Computed values

r2SCAN+rVV10 predicts that KLiYCl5 (C2/c) has a field gradient Vzz (K) of 2.20 ×10²¹ V/m², a field gradient's asymmetry (K) of 0.48, a quadrupole coupling size (K) of 3.21 MHz, a highest NQR line (K) of 1.66 MHz, a field gradient Vzz (Li) of 0.033 ×10²¹ V/m² and a field gradient's asymmetry (Li) of 0.66.
r²SCAN gives YScCu (Pnma) a field gradient Vzz (Y) of 3.11 ×10²¹ V/m², a field gradient's asymmetry (Y) of 0.89, a field gradient Vzz (Sc) of 1.16 ×10²¹ V/m², a field gradient's asymmetry (Sc) of 0.39, a quadrupole coupling size (Sc) of 6.19 MHz and a highest NQR line (Sc) of 1.31 MHz.
r2SCAN+U gives monoclinic KCr(C2O4)2·2H2O (C2/m, #12) a field gradient Vzz (K) of 1.50 ×10²¹ V/m², a field gradient's asymmetry (K) of 0.04, a quadrupole coupling size (K) of 2.19 MHz, a highest NQR line (K) of 1.10 MHz, a field gradient Vzz (Cr) of -2.30 ×10²¹ V/m² and a field gradient's asymmetry (Cr) of 0.25.
r²SCAN predicts that Y3TiAl8 (R3m) has a field gradient Vzz (Ti) of 0.00 ×10²¹ V/m².
r²SCAN predicts that orthorhombic AlPt2MgSr2 (Ibam, #72) has a field gradient Vzz (Sr) of 1.84 ×10²¹ V/m², a field gradient's asymmetry (Sr) of 0.07, a quadrupole coupling size (Sr) of 13.6 MHz, a highest NQR line (Sr) of 2.26 MHz, a field gradient Vzz (Mg) of -0.40 ×10²¹ V/m² and a field gradient's asymmetry (Mg) of 0.84.
r2SCAN+rVV10 gives rhombohedral KBSe2 (R-3c, #167) a field gradient Vzz (K) of -0.44 ×10²¹ V/m², a field gradient's asymmetry (K) of 0.72, a quadrupole coupling size (K) of 0.636 MHz, a highest NQR line (K) of 0.344 MHz, a field gradient Vzz (B) of 2.20 ×10²¹ V/m² and a field gradient's asymmetry (B) of 0.36.
r2SCAN+rVV10 gives monoclinic Zr2MnK2Te6 (C2/m, #12) a field gradient Vzz (K) of -1.14 ×10²¹ V/m², a field gradient's asymmetry (K) of 0.11, a quadrupole coupling size (K) of 1.66 MHz, a highest NQR line (K) of 0.831 MHz, a field gradient Vzz (Mn) of -0.58 ×10²¹ V/m² and a field gradient's asymmetry (Mn) of 0.11.
r2SCAN+U predicts that cubic TaFeSr2O6 (Fm-3m, #225) has a field gradient Vzz (Sr) of 0.00 ×10²¹ V/m², a field gradient Vzz (Fe) of 0.00 ×10²¹ V/m², a field gradient Vzz (Ta) of -0.117 ×10²¹ V/m², a field gradient's asymmetry (Ta) of 0.00, a quadrupole coupling size (Ta) of 8.95 MHz and a highest NQR line (Ta) of 1.92 MHz.